Computed values

* Ga3As2Sb (space group Cmc21), (110) surface, 4.0 Å film: DFT (LDA) surface EA 3.8 eV
* calcium tantalum oxynitride (space group Pmc2_1), (100) surface, N-terminated, with Ta beneath, from the bulk band edges: DFT-HSE06 surface EA 3.4 eV
* Ag2CdSiSe2S2 (space group C2), (001) surface, ending in half a plane of Cd over Se, from the bulk band edges: DFT-r2SCAN surface EA 4.5 eV
* tusionite (MnSn(BO3)2), (10-14) surface, O-terminated, with O and MnSnB2O2 beneath, from the bulk band edges: r2SCAN+U surface EA 3.6 eV
* Cu2GaAlSe4 (space group I-4), (101) surface, ending in Cu over Se, Cu, Se and Ga, from the bulk band edges: DFT-HSE06 surface EA 3.9 eV
* CaLa2Se4 (space group I-42d), (100) surface, ending in half a plane of Se over 2 Ca, from the bulk band edges: r2SCAN+rVV10 surface EA 2.8 eV
* AgTi4(PO4)6 (space group P-1), (100) surface, ending in O (out of AgO2) over O, from the bulk band edges: DFT-HSE06 surface EA 8.1 eV
* CaAg2(CO3)2 (space group R-3), (01-15) surface, ending in O over O and O, from the bulk band edges: DFT-r2SCAN surface EA 3.6 eV
* CaMgMnF6 (space group P-31c), (10-12) surface, F-terminated, with F and F beneath, from the bulk band edges: r2SCAN+U surface EA 2.2 eV
* BaUO4 (space group Pbcm), (010) surface, ending in half a plane of O over Ba, from the bulk band edges: DFT-HSE06 surface EA 1.8 eV
* K3F2Br (space group Immm), (100) surface, thickness t = 12.8 Å: r2SCAN+SOC surface EA 0.9 eV
* Pb3SnTe4 (space group P4/mmm), (001) surface, ending in SnTe over PbTe, from the bulk band edges: DFT-HSE06 surface EA 3.9 eV
* yttrium hafnate pyrochlore, (110) surface, terminated by a half-occupied layer of O, with a half-occupied layer of YHf, a half-occupied layer of O and YHfO3 beneath, from the bulk band edges: DFT-r2SCAN surface EA 2.1 eV
* CaZn3F8 (space group Cm), (010) surface, CaZn3F8-terminated, with CaZn3F8 beneath, from the bulk band edges: DFT-r2SCAN surface EA 2.9 eV
* Al2SbAs (space group P-4m2), (112) surface, Al-terminated, with AlSbAs beneath, from the bulk band edges: DFT-HSE06 surface EA 4.0 eV
* NaAuSe2 (space group P2_1/c), (010) surface, thickness t = 4.2 Å: DFT-PBEsol surface EA 3.6 eV
* BiScWO6 (space group P-31c), (10-10) surface, terminated by Sc (out of ScW), with 2 O, 2 O, W (out of ScW) and 2 O beneath, from the bulk band edges: DFT-r2SCAN surface EA 2.8 eV
* Mg5SeS4 (space group I4/mmm), (001) surface, MgSe-terminated, with MgS beneath, from the bulk band edges: DFT-r2SCAN surface EA 2.6 eV
* Ir4Ge5 (space group P-4c2), (001) surface, terminated by a half-occupied layer of IrGe2, with Ir beneath, from the bulk band edges: DFT-HSE06 surface EA 4.3 eV
* KCuNpS3 (space group Cmcm), (001) surface, KCuS-terminated, with S beneath, from the bulk band edges: DFT-r2SCAN surface EA 3.6 eV
* lanthanum fluoride molybdate (space group C2/m), (110) surface, F-terminated, with O beneath, from the bulk band edges: DFT-r2SCAN surface EA 4.5 eV
* Mn(OH)Cl (space group Pnma), (001) surface, H-terminated, with Cl beneath, from the bulk band edges: r2SCAN+U+rVV10 surface EA 1.8 eV
* SbAlTe3 (space group P2_1/m), (010) surface, thickness t = 6.1 Å: DFT-PBEsol surface EA 4.4 eV
* MgHfN2 (space group I4_1/amd), (100) surface, MgHfN2-terminated, with MgHfN2 beneath, from the bulk band edges: DFT-r2SCAN surface EA 3.0 eV